DFT-r2SCAN run on MnFe2Si3 in Cmmm finished: net magnetisation per formula unit = 5.03 μ_B
r2SCAN+U+rVV10 run on NbMoCl6 in C2 (remark: the magnetic order is undecided) finished: net moment per formula unit = 1.00 μB